Computed values

## Zr2Si2SbTe (P4mm)
r²SCAN results
unit cell volume: 124.1 Å³
number of atoms in the cell: 6
volume per atom: 20.69 Å³

## Cu2ZnSnS4 (Fmm2)
PET-MAD-S 1.6 (machine-learned potential) results
unit cell volume (Z = 4): 635.6 Å³
volume per atom: 19.86 Å³